According to DFT-r2SCAN, a (110)-oriented surface of Sc2ZrO5 (Cmcm) has a surface ionization potential (IP) of 6.2 eV.

At the r2SCAN+rVV10 level, Ba2InN (Cmcm) shows an electron occupation of the 2p subshell per nitrogen atom of 4.7 and a normalized first moment of the occupied N 2p projected density of states about EF of -1.16 eV.